Calculated properties

DFT-r2SCAN gives Ho1 Nb1 O3 (space group Ima2) a formation energy with respect to competing phases of -38 meV per atom.